Computed values

When Ta3Cr3C in Fd-3m is calculated with r2SCAN, the DOS at the Fermi level is 0.14 per eV per atom. We ran r2SCAN on orthorhombic GaCrSe3 in Pnma and found that its dω_max/dP is 5.3 cm-1/GPa, its mode gamma of the highest-energy phonon is 0.63, its minimum Grüneisen coefficient of vibrational modes with wavenumbers of at least 50 cm-1 is -0.3 and its bulk modulus of elasticity is 35 GPa. When orthorhombic SrAg2Zn in Pnma is calculated with r2SCAN, the volume-normalized absorption cross section of a small nanosphere in water (400–700 nm) is 25 μm²/μm³ and the volume-normalized absorption cross section of a small nanosphere in water (700–1350 nm) is 4.2 μm²/μm³. When PdAlF5 in C2/c is calculated with HSE06, the calculated smallest direct band-gap energy Eg,dir is 3.87 eV. When BaNiP2O7 in P-1 (at 600 K) is calculated with r2SCAN+U, the 50% quantile of the κL-weighted phonon frequency distribution for a 100 nm grain size is 59 cm⁻¹ and the 90% quantile of the κL-weighted phonon frequency distribution for a 100 nm grain size is 387 cm⁻¹. We ran r2SCAN+rVV10 with HSE06 band edges on a vacancy on the potassium sublattice (V_{K}) in rhombohedral K4ZnAs2 in R-3m (6c site (0, 0, 0.21), most favorable growth conditions for this defect) (remark: further charges may be stable) and found that its formation energy (charge 0, Fermi level at VBM) is 1.29 eV and its formation energy (charge -1, Fermi level at VBM) is 2.01 eV. We ran r2SCAN on SrAg3Sn in Cm and found that its ρλ product along the least favorable axis is 28.3 ×10⁻¹⁶ Ω m². When TaP2NCl12 in C2/c is calculated with r2SCAN+rVV10, the ⟨q_Bader⟩(Ta) is 2.63 e, the ⟨q_Bader⟩(P) is 3.21 e, the ⟨q_Bader⟩(N) is -2.12 e and the ⟨q_Bader⟩(Cl) is -0.58 e.